First-principles data

## CsLiFe2Cl8 (space group C2/m)
r2SCAN+U+rVV10 results
field gradient Vzz (Cs): -7.56 ×10²¹ V/m²
field gradient's asymmetry (Cs): 0.81
quadrupole coupling size (Cs): 0.627 MHz
highest NQR line (Cs): 0.125 MHz
field gradient Vzz (Li): -0.038 ×10²¹ V/m²
field gradient's asymmetry (Li): 1

## Cd3BeS4 (space group I-42m)
r2SCAN+rVV10 results
density: 4.52 g/cm³
energy above competing phases: 27 meV/atom
cohesive energy: 3.39 eV/atom

## Hf12InAl3 (space group P4/mmm)
r²SCAN results
mean interband ε2 from 800 to 2500 nm: 49

## C18H16N2O6 (space group P-1)
r2SCAN+rVV10 results
calculated least direct gap: 2.40 eV

## Ca-La-Ga compound CaLa2Ga (space group P4mm)
r²SCAN results
density: 4.929 g/cm³
mean distance to the nearest neighbour: 3.298 Å
lattice constant a: 3.644 Å
lattice constant c: 9.834 Å
mean distance from the Ga site to its 8 nearest neighbours: 3.190 Å

## Ce2CdN2Se2 (space group P42/nmc)
r2SCAN shifted to the HSE06 gap results
calculated onset above band gap: 0.02 eV
onset of direct absorption at 10 per μm: 2.28 eV
direct absorption at 589 nm: 4.9 per μm
efficiency of an ideal solar cell 0.5 μm thick by direct absorption: 24.0 %

## Al7P4As3 (space group C2), Sn substituting for P (site 2 of 2), 1 in 8
LDA results
remark: doubtful
net spin moment of the cell: 0.000 μB
largest spin moment on one atom: 0.000 μB

## C8H12N6O7 (space group P21)
r2SCAN+rVV10 results
mean electron effective mass: 13.00 m_e

## MgGa2N2 (magnesium gallium nitride) (space group P3m1)
HSE06 results
calculated least direct gap: 2.18 eV
calculated band gap with spin-orbit coupling: 2.11 eV

## SD-Li2NO2P
r²SCAN results
remark: signs depend on the cell's orientation
piezoelectric strain coefficient (d15): -3.5 pC/N
piezoelectric strain coefficient (d24): -1.6 pC/N
piezoelectric strain coefficient (d31): -2.2 pC/N
piezoelectric strain coefficient (d32): -3.1 pC/N
piezoelectric strain coefficient (d33): 5.0 pC/N

## DyZn (space group Pm-3m)
r²SCAN results
shear modulus: 34 GPa
Young's modulus: 87 GPa

## NiF3 (space group Fd-3m)
r²SCAN results
formation energy: -1.9 eV/atom

## Cu2Al2Te3S (space group C2)
r2SCAN+rVV10 and r2SCAN results
remark: signs depend on the cell's orientation
piezoelectric stress coefficient (e14): -0.03 C/m²
piezoelectric stress coefficient (e16): 0.02 C/m²
piezoelectric stress coefficient (e21): 0.03 C/m²
piezoelectric stress coefficient (e22): 0.08 C/m²
piezoelectric stress coefficient (e23): 0.06 C/m²
piezoelectric stress coefficient (e25): -0.02 C/m²

## Cr2AlC(10-10) covered by V2AlC(10-10), coincidence cell 3
r2SCAN+rVV10 results
work of separation: 5.09 J/m²
shortest distance across: 1.97 Å
contact potential: -0.0563 eV

## C6H15SSb (space group P31c)
r2SCAN+rVV10 results
electron density of states mass: 1.9 m_e
effective density of conduction states at 300 K: 6.4e+19 per cm³
distance to the next conduction band: 0.31 eV
hole mass: 22 m_e
hole density of states mass: 20 m_e
effective density of valence states at 300 K: 2.2e+21 per cm³

## Al5C3N (space group P6_3/mmc), H_i defect, in the growth regime where the defect forms most readily
r2SCAN with HSE06 band edges results
formation energy with Fermi level in mid gap: 1.09 eV